Simulation summary

Calculations on GaBaSi [Pmmm, orthorhombic] with optPBE-vdW yield a conventional cell volume (Z = 2) of 163.9 Å³ and a volume per atom of 27.32 Å³. With HSEsol+SOC, we obtain for Al2ZnPtLa [I4mm, tetragonal] a unit cell volume of 195.3 Å³, a number of atoms in the cell of 10 and a volume per atom of 19.53 Å³. Calculations on In2BaPo4 [I422, tetragonal] with PBEsol yield a unit cell volume (Z = 2) of 535.2 Å³. Calculations on GaInMgO4 [R3m, rhombohedral] with r²SCAN yield a cell volume (hexagonal axes) of 243.8 Å³ and a number of formula units Z of 3. With PBEsol, we obtain for Ga6Co5 [Immm, orthorhombic] a unit cell volume (Z = 2) of 268.2 Å³. Calculations on Cu2BeGeS4 [I-42m, tetragonal] with r²SCAN yield a volume of the conventional unit cell (Z = 2) of 274.4 Å³. Calculations on ZnAg9 [P4/m, tetragonal] with GFN1-xTB (tight binding) yield a cell volume (10 atoms) of 188.9 Å³ and a volume per atom of 18.89 Å³. Calculations on alpha-V3S with r²SCAN yield a cell volume (32 atoms) of 399.7 Å³ and a volume per atom of 12.49 Å³. With r²SCAN, we obtain for Si3GeTa2 [F222, orthorhombic] a unit cell volume (24 atoms) of 391.1 Å³. Calculations on Ir3Ru3MoTi [P4mm, tetragonal] with rVV10 yield a unit cell volume (8 atoms) of 119.1 Å³. Calculations on CuZn3O [Pm-3m, cubic] with r²SCAN yield a unit cell volume (Z = 1) of 67.43 Å³. Calculations on iridium(III) sulfide (Ir2S3) [Pbcn, orthorhombic] with r2SCAN+D4 yield a unit-cell volume (Z = 4) of 313.2 Å³ and a volume per atom of 15.66 Å³. With MACE-MPA-0 (machine-learned potential), we obtain for red lead (Pb3O4) [Pbam, orthorhombic] a volume of the unit cell (Z = 2) of 255.2 Å³. With PET-OMAD-S (machine-learned potential), we obtain for SnZn2AuCa [Fmm2, orthorhombic] a cell volume V (Z = 4) of 415.3 Å³. With HSE03, we obtain for Sn2GePb5 [Pm, monoclinic] a cell volume (8 atoms) of 303.1 Å³. With HSE06, we obtain for Mn5Si3-type Zr5Si3 a unit cell volume (Z = 2) of 305.6 Å³. With r²SCAN, we obtain for Hf3ZrSe8 [P1] a unit-cell volume of 275.0 Å³ and a number of atoms in the cell of 12. Calculations on 1T'-tantalum ditelluride [C2/m, monoclinic] with vdW-DF3-opt2 yield a volume of the unit cell (Z = 6) of 471.2 Å³. Calculations on strontium hexafluorosilicate (SrSiF6) [R-3, rhombohedral] with mBEEF yield a cell volume V (hexagonal axes) of 415.4 Å³ and a number of formula units Z of 3. With PBE, we obtain for trigonal potassium hexafluorogermanate a conventional cell volume of 138.2 Å³ and a number of formula units Z of 1. With r²SCAN, we obtain for Ca4PS2Cl [I4/mmm] a unit-cell volume of 381.6 Å³ and a number of formula units Z of 2. With r2SCAN+SOC, we obtain for MoTaCN [Pmm2, orthorhombic] a cell volume V (Z = 1) of 42.32 Å³. With PBEsol, we obtain for Mo4Ta3 [R-3m, rhombohedral] a cell volume V (hexagonal axes, 21 atoms) of 340.1 Å³ and a volume per atom of 16.20 Å³. Calculations on NaSnP [P63mc] with RPBE yield a unit-cell volume of 165.4 Å³ and a number of atoms in the cell of 6. Calculations on MgHfOs2C4 [P4mm] with PET-OMat-S (machine-learned potential) yield a conventional cell volume of 97.42 Å³, a number of formula units Z of 1 and a volume per atom of 12.18 Å³. Calculations on LaAl2Si2 [P4/mmm, tetragonal] with vdW-DF2 yield a unit cell volume (5 atoms) of 106.1 Å³ and a volume per atom of 21.22 Å³. Calculations on rock-salt hafnium nitride with PBE yield a cell volume V (8 atoms) of 93.85 Å³. Calculations on Sn2PbBaO6 [P4/mmm, tetragonal] with PBE yield a volume of the unit cell of 142.6 Å³ and a number of formula units Z of 1. With r2SCAN+rVV10, we obtain for Lu4I5Cl7 [C2, monoclinic] a unit cell volume of 1418 Å³, a number of formula units Z of 2 and a volume per atom of 44.30 Å³. Calculations on In23SnGeBi23 [Pm, monoclinic] with r2SCAN+rVV10 yield a unit-cell volume of 1452 Å³ and a number of formula units Z of 1. Calculations on D024 TiPd3 [P63/mmc] with MACE-MPA-0 (a learned potential that was trained on PBE), at its own relaxed structure and not DFT's yield a volume of the conventional unit cell (Z = 4) of 242.6 Å³. Calculations on Mg4Rh3Au [Im-3m] with PBEsol yield a unit cell volume of 241.7 Å³ and a number of formula units Z of 2.